Calculated properties

Zr₃Ir₂Si₄ (C2/m, no. 12) by PBEsol -> volume of the conventional unit cell (18 atoms) 292.0 Å³
LaAuGe (P6₃mc, no. 186) by PET-MAD-S 1.6 (machine-learned potential) (remark: doubtful) -> volume of the conventional unit cell 143.2 Å³, number of atoms in the cell 6
Cs₂SeN₂ (R-3m, no. 166) by BEEF-vdW -> volume of the conventional unit cell (hexagonal axes, 15 atoms) 513.1 Å³
ZrN (P63/mmc) by RPBE -> volume of the conventional unit cell 51.36 Å³, number of formula units Z 2
InAl2P2Sb (Cm) by HSE06 -> volume of the conventional unit cell (12 atoms) 297.1 Å³
LuCu5S4 (P2/m) by HSE06 -> volume of the conventional unit cell (Z = 1) 169.6 Å³, volume per atom 16.96 Å³
CuNi₃O₄ (C2/m, no. 12) by r2SCAN+U+rVV10 -> volume of the conventional unit cell 147.4 Å³, number of formula units Z 2
ThVN3 (R3c) by r2SCAN -> volume of the conventional unit cell (hexagonal axes, 30 atoms) 357.0 Å³
Sc₃RhCo₂ (I4/mmm, no. 139) by r2SCAN -> volume of the conventional unit cell 383.8 Å³, number of atoms in the cell 24
Pb₃GeO (Pm-3m, no. 221) by r2SCAN -> volume of the conventional unit cell 123.5 Å³, number of formula units Z 1, volume per atom 24.71 Å³
Mg₃Zn₃S₅Te (P3m1, no. 156) by PBE -> volume of the conventional unit cell 277.9 Å³, number of formula units Z 1
Ca₂V₃O₈ (C2/m, no. 12) by r2SCAN -> volume of the conventional unit cell 311.7 Å³, number of formula units Z 2
CuPt (P-6m2, no. 187) by EAM (force field) -> volume of the conventional unit cell 25.34 Å³, number of formula units Z 1, volume per atom 12.67 Å³
Re₂Si (C2/m, no. 12) by r2SCAN -> volume of the conventional unit cell (Z = 4) 165.2 Å³, volume per atom 13.77 Å³
Ca₂ScO₃ (Immm, no. 71) by HSE06 -> volume of the conventional unit cell (Z = 2) 151.3 Å³
NbTa2ReS8 (P3m1) by rev-vdW-DF2 -> volume of the conventional unit cell 227.4 Å³, number of formula units Z 1